{"formula": "AgBiTe2", "sg": "P4/mmm", "xc": "MS2", "volume of the conventional unit cell (4 atoms) [Å³]": 114.4}
{"formula": "AsBeCs", "sg": "P-6m2, hexagonal", "xc": "PBEsol", "unit-cell volume (Z = 1) [Å³]": 76.36}